Simulation summary

r2SCAN+rVV10 predicts that Al2SeS2 (I41md) (at 300 K) has a frequency at 50% cumulative lattice thermal conductivity of 35 1/cm and a frequency at 90% cumulative lattice thermal conductivity of 204 1/cm.